Calculated properties

crystal	space group	method	magnetic moment [μB per atom]
Sc5AuNa6O12	P-1, no. 2	DFT (r2SCAN)	0.00